compound & symmetry & theory & remark & surface ionisation potential of the most stable crystal face from one-shot GW [eV] & surface electron affinity χ at the G_0W_0 level [eV] \\
\hline
rhombohedral sodium strontium oxide Na₂Sr₇O₈(011̄2) surface & R3̄m, #166 & band alignment in G0W0 (on r2SCAN's bands) & from the mean of two faces 0.9 eV apart & 5.02 & -0.82 \\
orthorhombic ZnMg₂SeS₂(110) surface & Cmc2₁, #36 & band alignment in G0W0 (on r2SCAN's bands) & - & 7.82 & 3.20 \\